Calculations on Cu2CdGeTe3S (Cm) (at T = 300 K) with r2SCAN+rVV10 yield a frequency below which heat is carried (50%) of 27 cm-1 and a frequency below which heat is carried (90%) of 66 cm-1.
With r²SCAN, we obtain for PtGaCrO6 (P42nm) (at 600 K) a frequency below which heat is carried (50%) of 83 cm-1 and a frequency below which heat is carried (90%) of 161 cm-1.
With r²SCAN, we obtain for Na2SO3 (P-3) (at T = 300 K) a frequency below which heat is carried (50%) of 58 cm-1 and a frequency below which heat is carried (90%) of 177 cm-1.
With r²SCAN, we obtain for LaB5O9 (P21/c) (at 600 K) a frequency below which heat is carried (50%) of 68 cm-1 and a frequency below which heat is carried (90%) of 558 cm-1.
Calculations on Ga5P3Se3 (Pmm2) (at T = 300 K) with r²SCAN yield a frequency below which heat is carried (50%) of 52 cm-1 and a frequency below which heat is carried (90%) of 109 cm-1.
With r²SCAN, we obtain for SrCaCr2O8 (I-4m2) (at T = 300 K) a frequency below which heat is carried (50%) of 55 cm-1 and a frequency below which heat is carried (90%) of 151 cm-1.
Calculations on Na2PdH4 (I4/mmm) (at T = 300 K) with r²SCAN yield a frequency below which heat is carried (50%) of 65 cm-1 and a frequency below which heat is carried (90%) of 148 cm-1.
With r²SCAN, we obtain for Pr2O2(CN2) (P-3m1) (at 300 K) a frequency below which heat is carried (50%) of 74 cm-1 and a frequency below which heat is carried (90%) of 157 cm-1.
With r2SCAN+rVV10, we obtain for LaGaSe2 (Cm) (at 300 K) a frequency below which heat is carried (50%) of 42 cm-1 and a frequency below which heat is carried (90%) of 104 cm-1.
Calculations on hollandite-type BaRu6O12 (at T = 600 K) with r²SCAN yield a frequency below which heat is carried (50%) of 57 cm-1 and a frequency below which heat is carried (90%) of 220 cm-1.
With r2SCAN+rVV10, we obtain for MgGa2Se4 (R-3m) (at 600 K) a frequency below which heat is carried (50%) of 54 cm-1 and a frequency below which heat is carried (90%) of 100 cm-1.
With r²SCAN, we obtain for SrTeO3 (P2_1/c) (at T = 300 K) a frequency below which heat is carried (50%) of 41 cm-1 and a frequency below which heat is carried (90%) of 117 cm-1.
With r²SCAN, we obtain for HgWO4 (C2/c) (at T = 600 K) a frequency below which heat is carried (50%) of 46 cm-1 and a frequency below which heat is carried (90%) of 470 cm-1.
Calculations on La2OSeF2 (R-3m) (at T = 300 K) with r²SCAN yield a frequency below which heat is carried (50%) of 64 cm-1 and a frequency below which heat is carried (90%) of 133 cm-1.
Calculations on TaCl4 (C2/m) (at 600 K) with r2SCAN+rVV10 yield a frequency below which heat is carried (50%) of 46 cm-1 and a frequency below which heat is carried (90%) of 134 cm-1.
Calculations on Ga4SnO7 (Pmn21) (at 300 K) with r²SCAN yield a frequency below which heat is carried (50%) of 39 cm-1 and a frequency below which heat is carried (90%) of 167 cm-1.
Calculations on BaLaZrN3 (P2_1/m) (at T = 600 K) with r²SCAN yield a frequency below which heat is carried (50%) of 55 cm-1 and a frequency below which heat is carried (90%) of 308 cm-1.
Calculations on PbTeO3 (P41) (at 300 K) with r²SCAN yield a frequency below which heat is carried (50%) of 26 cm-1 and a frequency below which heat is carried (90%) of 235 cm-1.
Calculations on Hf(AsO4)F (C2/m) (at T = 600 K) with r²SCAN yield a frequency below which heat is carried (50%) of 60 cm-1 and a frequency below which heat is carried (90%) of 325 cm-1.
With r²SCAN, we obtain for halite (NaCl) (at T = 300 K) a frequency below which heat is carried (50%) of 91 cm-1 and a frequency below which heat is carried (90%) of 144 cm-1.
With r²SCAN, we obtain for Eu2BN2Br (R-3m) (at 300 K) a frequency below which heat is carried (50%) of 58 cm-1 and a frequency below which heat is carried (90%) of 91 cm-1.
Calculations on farringtonite-type Co3(PO4)2 (P21/c) (at 600 K) with r2SCAN+U yield a frequency below which heat is carried (50%) of 62 cm-1 and a frequency below which heat is carried (90%) of 176 cm-1.
Calculations on L12 Ni3Sn (Pm-3m) (at 300 K) with r²SCAN yield a frequency below which heat is carried (50%) of 116 cm-1 and a frequency below which heat is carried (90%) of 192 cm-1.
Calculations on O3-type NaCrO2 (at T = 300 K) with r2SCAN+U yield a frequency below which heat is carried (50%) of 155 cm-1 and a frequency below which heat is carried (90%) of 305 cm-1.
With r²SCAN, we obtain for hexagonal La2O2S (at T = 600 K) a frequency below which heat is carried (50%) of 60 cm-1 and a frequency below which heat is carried (90%) of 134 cm-1.
Calculations on Ba4Ga4SnSe12 (P-42_1c) (at T = 600 K) with r2SCAN+rVV10 yield a frequency below which heat is carried (50%) of 25 cm-1 and a frequency below which heat is carried (90%) of 68 cm-1.
With r²SCAN, we obtain for Zr2Ni2InBi (I-42d) (at T = 600 K) a frequency below which heat is carried (50%) of 63 cm-1 and a frequency below which heat is carried (90%) of 131 cm-1.
Calculations on YBO3 (Cmcm) (at 300 K) with r²SCAN yield a frequency below which heat is carried (50%) of 78 cm-1 and a frequency below which heat is carried (90%) of 187 cm-1.
With r2SCAN+rVV10, we obtain for Cu2MgSnTe4 (P-42m) (at T = 300 K) a frequency below which heat is carried (50%) of 33 cm-1 and a frequency below which heat is carried (90%) of 66 cm-1.
With r²SCAN, we obtain for SnGeO4 (Cmmm) (at 300 K) a frequency below which heat is carried (50%) of 110 cm-1 and a frequency below which heat is carried (90%) of 249 cm-1.
With r²SCAN, we obtain for Y3MgAlS7 (P6_3) (at T = 600 K) a frequency below which heat is carried (50%) of 45 cm-1 and a frequency below which heat is carried (90%) of 148 cm-1.
With r²SCAN, we obtain for BaMg2V2O8 (I4_1/acd) (at T = 600 K) a frequency below which heat is carried (50%) of 55 cm-1 and a frequency below which heat is carried (90%) of 282 cm-1.